{"formula": "Fe2LuB2", "sg": "I4/mmm, No. 139", "xc": "PBEsol", "total magnetic moment per formula unit [μB]": 2.8}
{"formula": "Eu4SSe2Te", "sg": "Cmmm, No. 65", "xc": "PBEsol", "remark": "another spin order may be lower", "total magnetic moment per formula unit [μB]": 27.83}
{"formula": "Tm8C3S6", "sg": "P-31m, No. 162", "xc": "r2SCAN", "remark": "4f moments left out", "total magnetic moment per formula unit [μB]": 0.00}
{"formula": "CrNaFr2H6", "sg": "P-3m1, No. 164", "xc": "r2SCAN", "total magnetic moment per formula unit [μB]": 0.00}
{"formula": "In3AsSe6", "sg": "Pm, No. 6", "xc": "r2SCAN", "total magnetic moment per formula unit [μB]": 0.00}
{"formula": "ZnNbTi4", "sg": "C2/m, No. 12", "xc": "r2SCAN", "total magnetic moment per formula unit [μB]": 0.00}
{"formula": "half-Heusler NiLuSb", "xc": "r2SCAN", "total magnetic moment per formula unit [μB]": 0.00}
{"formula": "Cd8Te7S", "sg": "P-42m, No. 111", "xc": "r2SCAN+rVV10", "total magnetic moment per formula unit [μB]": 0.00}
{"formula": "Sn4RhMn", "sg": "I422, No. 97", "xc": "r2SCAN", "total magnetic moment per formula unit [μB]": 0.00}
{"formula": "Ga2MgSiN4", "sg": "I-42m, No. 121", "xc": "r2SCAN", "total magnetic moment per formula unit [μB]": 0.00}
{"formula": "CoGdF6", "sg": "R-3, No. 148", "xc": "r2SCAN", "total magnetic moment per formula unit [μB]": 7.00}
{"formula": "V2O3F", "sg": "Amm2, No. 38", "xc": "r2SCAN+U", "total magnetic moment per formula unit [μB]": 3.0}
{"formula": "Pr4TlK3Te8", "sg": "R-3m, No. 166", "xc": "r2SCAN+rVV10", "remark": "4f moments left out", "total magnetic moment per formula unit [μB]": 0.00}
{"formula": "Cs2PdCl4", "sg": "I4/mmm", "xc": "HSEsol", "total magnetic moment per formula unit [μB]": 0.00}
{"formula": "Li2CdSe2", "sg": "R3m", "xc": "r2SCAN+rVV10", "total magnetic moment per formula unit [μB]": 0.00}
{"formula": "PbFeO4B", "sg": "Pnma, No. 62", "xc": "HSEsol", "remark": "in its own antiferromagnetic order", "total magnetic moment per formula unit [μB]": 0.00}